{"formula": "FeInO2Cl2", "sg": "Pmm2", "xc": "r2SCAN+U+rVV10", "mdh* [m_0]": 7.6, "effective density of states for holes at T = 300 K [per cm³]": 5.2e+20, "spacing between the uppermost valence band and the next one of like spin [eV]": 0.01}
{"formula": "PbTiO3", "sg": "C2/m", "xc": "r2SCAN+rVV10", "mdh* [m_0]": 4.5, "effective density of states for holes at T = 300 K [per cm³]": 2.4e+20, "energy separation between the two highest valence bands [eV]": 0.15}
{"formula": "C2H3AgN3O4Re", "sg": "P-1", "xc": "r2SCAN+rVV10", "mdh* [m_0]": 8.4, "effective density of states for holes at T = 300 K [per cm³]": 6.1e+20, "energy separation between the two highest valence bands [eV]": 0.00}
{"formula": "IrSBr", "sg": "Pmmn", "xc": "r2SCAN+rVV10", "mdh* [m_0]": 0.43, "effective density of states for holes at T = 300 K [per cm³]": 7e+18, "energy separation between the two highest valence bands [eV]": 0.78}
{"formula": "Au2(SeO3)2(SeO4)", "sg": "Cmc21", "xc": "r2SCAN+rVV10", "mdh* [m_0]": 5.1, "effective density of states for holes at T = 300 K [per cm³]": 2.9e+20, "energy separation between the two highest valence bands [eV]": 0.00}
{"formula": "SnGeS2", "sg": "Pmc21", "xc": "r2SCAN+rVV10", "mdh* [m_0]": 0.59, "effective density of states for holes at T = 300 K [per cm³]": 1.1e+19, "energy separation between the two highest valence bands [eV]": 0.25}
{"formula": "C14H9LaN2O10", "sg": "P-1", "xc": "r2SCAN+rVV10", "mdh* [m_0]": 6.4, "effective density of states for holes at T = 300 K [per cm³]": 4.1e+20, "energy separation between the two highest valence bands [eV]": 0.02}
{"formula": "C5H7ClNO4PZn", "sg": "P21/c", "xc": "r2SCAN+rVV10", "mdh* [m_0]": 11, "effective density of states for holes at T = 300 K [per cm³]": 9.2e+20, "energy separation between the two highest valence bands [eV]": 0.00}
{"formula": "AmBr2F", "sg": "Cm", "xc": "r2SCAN+rVV10", "mdh* [m_0]": 20, "effective density of states for holes at T = 300 K [per cm³]": 2.2e+21, "spacing between the uppermost valence band and the next one of like spin [eV]": 0.00}
{"formula": "Bi3AsS3", "sg": "P21/m", "xc": "r2SCAN+rVV10", "mdh* [m_0]": 0.47, "effective density of states for holes at T = 300 K [per cm³]": 8e+18, "energy separation between the two highest valence bands [eV]": 0.15}
{"formula": "SrSnOSe", "sg": "Pnma", "xc": "r2SCAN+rVV10", "mdh* [m_0]": 1.0, "effective density of states for holes at T = 300 K [per cm³]": 2.6e+19, "energy separation between the two highest valence bands [eV]": 0.26}
{"formula": "SnI2O6F2", "sg": "P21", "xc": "r2SCAN+rVV10", "mdh* [m_0]": 12, "effective density of states for holes at T = 300 K [per cm³]": 1e+21, "energy separation between the two highest valence bands [eV]": 0.00}